Ge2SbO6 [C2/c] / r2SCAN meta-GGA / maximum ρλ over the transport axes 164 ×10⁻¹⁶ Ω m²
hexagonal La2Ru12Si7 [P-6] / r2SCAN meta-GGA / DOS at the Fermi level 0.86 per eV per atom
hexagonal Sr2AlRhO6 (11-20) surface [P63mc] / r2SCAN meta-GGA / vacuum work function 5.6 eV
orthorhombic CaTiO3 [Pnma] / r2SCAN meta-GGA / vibrational frequency with the highest IR intensity 22 cm^-1 / IR intensity of the most intense mode 2668 km/mol / total infrared absorption intensity 10020 km/mol / highest polar LO phonon frequency 778 cm^-1
AgHgVO4 [C2] / r2SCAN meta-GGA / Kurtz–Perry effective second-harmonic generation coefficient dKP 6.80 pm/V / largest second-harmonic generation d coefficient for all-parallel polarisations 10.6 pm/V / Miller's ratio 0.103 pm/V
rhombohedral Ba4Ir3TaO12 (10-14) surface [R-3m], terminated by a half layer of Ba2O2 over Ir / r2SCAN meta-GGA / outward shift δz of outer O atoms with respect to mid-slab 0.07 Å / outward shift δz of outer Ba atoms with respect to mid-slab -0.28 Å
akimotoite (magnesium metasilicate), native magnesium interstitial (Mg_{i}) / HSE06 hybrid DFT (remark: further charges may be stable) / double donor level (+2/+1) above Ev 6.96 eV / double donor level (+2/+1) below Ec 1.17 eV
orthorhombic VCoRuPt [Pmmm] / r2SCAN meta-GGA / shear modulus μ 131 GPa / Young modulus 327 GPa / Poisson's ratio 0.25 / density 12.7 g cm⁻³ / bulk modulus 217 GPa / universal elastic anisotropy index 0.81